Calculated properties

Hf2NiGe2 [C2/m] was studied in r²SCAN, where its C11 equals 278 GPa, its C12 equals 128 GPa, its C13 equals 79.9 GPa, its C22 equals 238 GPa, its C23 equals 125 GPa and its C33 equals 267 GPa.